Computed values

We ran r2SCAN+D3(BJ) on substitutional Ca on the Ba site (CaBa) in cubic barium fluoride [Fm3̄m] (1 in 8) and found that its calculated widest gap near the Fermi level is 6.902 eV and its calculated gap between filled and empty levels is 6.902 eV. Experiment gives undoped BaF2 (Fm-3m) a band gap of 10.5 eV.
We ran HISS+SOC on InGaPSb [I2₁2₁2₁] and found that its calculated widest gap near the Fermi level is 1.174 eV and its calculated gap between filled and empty levels is 1.174 eV.